DFT results

- Bi1 In1 Pd2 [Pmn2$_1$]: PET-OMAD-S (machine-learned potential) volume of the unit cell 155.3 Å³, number of atoms in the cell 8, volume per atom 19.42 Å³
- ordered Zn$_{0.2}$Cd$_{0.8}$S$_{0.4}$Te$_{0.6}$ [R3m]: PBEsol volume of the unit cell (hexagonal axes, 30 atoms) 867.7 Å³
- Ba1 Gd2 O5 Zn1 [Pnma]: r2SCAN volume of the unit cell 514.1 Å³, number of formula units Z 4
- Ge1 Ta1 [P-6m2]: LDA volume of the unit cell (2 atoms) 32.63 Å³, volume per atom 16.32 Å³
- Cd6 S1 Se2 Te3 [Pm]: r²SCAN+rVV10 volume of the unit cell 368.3 Å³, number of atoms in the cell 12
- Al4 As3 Na4 P1 [P1]: PBEsol volume of the unit cell 272.5 Å³, number of formula units Z 1, volume per atom 22.71 Å³
- alpha-quartz GeO$_2$: rigid-ion Morse (force field) volume of the unit cell 149.6 Å³, number of atoms in the cell 9, volume per atom 16.63 Å³
- Cs1 Te5 Ti1 U1 [Pmma]: r2SCAN volume of the unit cell (Z = 2) 561.3 Å³, volume per atom 35.08 Å³
- CuPt-ordered In$_2$PAs: optB88-vdW volume of the unit cell (hexagonal axes) 339.7 Å³, number of formula units Z 3
- ordered GaP$_{0.25}$As$_{0.5}$Sb$_{0.25}$ [Amm2]: PBE+D3(BJ) volume of the unit cell (16 atoms) 378.3 Å³, volume per atom 23.65 Å³
- Ba2Zn2SnAs [P-6m2]: r2SCAN volume of the unit cell (Z = 1) 176.6 Å³, volume per atom 29.43 Å³
- Cu1 Pd1 Sn2 [Fm-3m]: PBEsol volume of the unit cell 291.7 Å³, number of atoms in the cell 16
- O8 W1 Zr3 [P1]: SevenNet-0 (machine-learned potential) volume of the unit cell (12 atoms) 145.2 Å³
- Ge1 O6 Pb1 Se1 [P312]: MACE-MPA-0 (machine-learned potential) volume of the unit cell (Z = 1) 120.0 Å³
- ilmenite-type MnSnO$_3$: rigid-ion Morse (force field) volume of the unit cell (hexagonal axes) 364.8 Å³, number of atoms in the cell 30, volume per atom 12.16 Å³
- As4 N6 O1 [Pnnm]: HSE06 volume of the unit cell (22 atoms) 350.8 Å³